Calculated properties

## Al Σ11(113) grain boundary co-doped with Au and Ni
DFT (PBE) results
boundary energy: -0.099 J/m²
work of separation: 1.75 J/m²
segregation energy of the least bound solute: -0.348 eV
boundary expansion: 0.707 Å